Computed values

Task: estimate the DFT (r2SCAN) result for MgHgZn2S4 (R3m, no. 160) ((0001) plane strained biaxially by -1.2%).
Answer: lowest optical phonon at the zone centre (negative if imaginary) 28.66 cm⁻¹

Q: What does optB86b-vdW give for CsIrSe2 (P-3m1) (on the lattice of CsIrS2)?
A: The lowest optical phonon at the zone centre (negative if imaginary) is 71.80 cm⁻¹.